Calculated properties

| Crystal | Symmetry | Theory | Remark | Result | expt. |
|---|---|---|---|---|---|
| monoclinic Y<sub>5</sub>O<sub>4</sub>(TeO<sub>3</sub>)<sub>2</sub>Cl<sub>3</sub> | C2/m, #12 | DFT-r2SCAN | - | energy above hull 0.0 meV/atom; cohesive energy 5.78 eV/atom; density 4.79 g/cm³; formation energy with spin-orbit coupling -2.905 eV/atom | - |
| triclinic thallium calcium iron bromide TlCaFe<sub>2</sub>Br<sub>8</sub> | P1, #1 | r2SCAN+U+rVV10 | - | energy above hull 69 meV/atom; density 4.28 g/cm³; formation energy with spin-orbit coupling -1.087 eV/atom | - |
| monoclinic Li<sub>3</sub>PaBr<sub>2</sub>Cl<sub>6</sub> | C2/m, #12 | r2SCAN+rVV10 | - | energy above hull 61 meV/atom; cohesive energy 3.85 eV/atom; density 3.51 g/cm³; formation energy with spin-orbit coupling -1.975 eV/atom | - |
| C9H14AgN5S3 | P63/m | r2SCAN+rVV10 | - | energy above hull 196 meV/atom; cohesive energy 4.37 eV/atom; density 2.11 g/cm³ | - |
| orthorhombic C<sub>4</sub>H<sub>4</sub>Br<sub>4</sub>O<sub>4</sub>Pb<sub>3</sub> | Pbcn, #60 | r2SCAN+rVV10 | - | energy above hull 74 meV/atom; cohesive energy 4.40 eV/atom; density 5.50 g/cm³; formation energy with spin-orbit coupling -0.836 eV/atom | - |
| TlCeS2Cl | P21/m | r2SCAN+rVV10 | - | energy above hull 107 meV/atom; cohesive energy 4.46 eV/atom; density 5.06 g/cm³; formation energy with spin-orbit coupling -1.599 eV/atom | - |
| monoclinic ordered K<sub>0.5</sub>Li<sub>0.5</sub>PuCl<sub>4</sub> | P2/m, #10 | r2SCAN+rVV10 | - | energy above hull 94 meV/atom; cohesive energy 4.04 eV/atom; density 3.95 g/cm³; formation energy with spin-orbit coupling -2.319 eV/atom | - |
| rhombohedral strontium nickel silicide Sr<sub>2</sub>Ni<sub>2</sub>Si | R-3m, #166 | r2SCAN+rVV10 | - | energy above hull 27 meV/atom; cohesive energy 4.08 eV/atom; density 4.24 g/cm³ | - |
| orthorhombic sodium pentasulfide (Na<sub>2</sub>S<sub>5</sub>) | Pba2, #32 | DFT-r2SCAN | - | energy above hull 0.0 meV/atom; cohesive energy 3.03 eV/atom; density 2.14 g/cm³ | Na2S5 (Pnma): density = 2.08 g/cm³ |
| trigonal Cs<sub>2</sub>ZrAs<sub>2</sub>O<sub>6</sub> | P-3m1, #164 | DFT-r2SCAN | - | energy above hull 28 meV/atom; cohesive energy 4.88 eV/atom; density 4.86 g/cm³ | - |
| monoclinic C<sub>15</sub>H<sub>17</sub>Cl<sub>2</sub>NO | Cc, #9 | r2SCAN+rVV10 | - | energy above hull 247 meV/atom; cohesive energy 4.70 eV/atom; density 1.49 g/cm³ | - |
| Ag6SeS2 | C2/m | DFT-r2SCAN | - | energy above hull 82 meV/atom; cohesive energy 2.90 eV/atom; density 6.22 g/cm³ | - |
| monoclinic InSiSe<sub>3</sub> | C2/m, #12 | r2SCAN+rVV10 | - | energy above hull 112 meV/atom; cohesive energy 3.62 eV/atom; density 4.98 g/cm³ | - |
| monoclinic lithium terbium scandium selenide Li<sub>3</sub>TbSc<sub>2</sub>Se<sub>6</sub> | C2/m, #12 | DFT-r2SCAN | 4f levels left out | energy above hull 7 meV/atom; density 4.77 g/cm³ | - |
| monoclinic rubidium niobium sulfide Rb<sub>3</sub>Nb<sub>2</sub>S<sub>11</sub> | P2<sub>1</sub>/c, #14 | r2SCAN+rVV10 | - | energy above hull 0.0 meV/atom; cohesive energy 4.13 eV/atom; density 3.05 g/cm³ | - |
| Na2AgCaF6 | P1 | DFT-r2SCAN | - | energy above hull 66 meV/atom; cohesive energy 4.04 eV/atom; density 3.53 g/cm³ | - |
| monoclinic C<sub>10</sub>H<sub>10</sub>CdCl<sub>4</sub>N<sub>2</sub> | C2/c, #15 | r2SCAN+rVV10 | - | energy above hull 182 meV/atom; cohesive energy 4.64 eV/atom; density 2.21 g/cm³ | - |
| monoclinic iridium indium hydride IrInH<sub>6</sub> | C2, #5 | r2SCAN+rVV10 | - | energy above hull 0.0 meV/atom; cohesive energy 3.12 eV/atom; density 6.37 g/cm³; formation energy with spin-orbit coupling -0.090 eV/atom | - |
| tetragonal La<sub>2</sub>HgO<sub>2</sub>S<sub>2</sub> | P4<sub>2</sub>/nmc, #137 | DFT-r2SCAN | - | energy above hull 22 meV/atom; cohesive energy 5.36 eV/atom; density 6.56 g/cm³; formation energy with spin-orbit coupling -2.524 eV/atom | - |
| K2Sr3Br8 | C2/m | r2SCAN+rVV10 | - | energy above hull 66 meV/atom; cohesive energy 3.74 eV/atom; density 3.16 g/cm³ | - |
| Na4Ce2Br9 | P-3c1 | r2SCAN+U | - | energy above hull 23 meV/atom; density 3.70 g/cm³ | - |
| tetragonal SrCaZn intermetallic | P4/nmm, #129 | DFT-r2SCAN | - | energy above hull 27 meV/atom; cohesive energy 1.92 eV/atom; density 3.17 g/cm³ | - |
| C8H7N3OS | P21/c | r2SCAN+rVV10 | - | energy above hull 241 meV/atom; cohesive energy 4.99 eV/atom; density 1.63 g/cm³ | - |
| cubic perovskite BaPaO<sub>3</sub> | - | DFT-r2SCAN | - | energy above hull 57 meV/atom; cohesive energy 6.84 eV/atom; density 7.64 g/cm³; formation energy with spin-orbit coupling -3.449 eV/atom | - |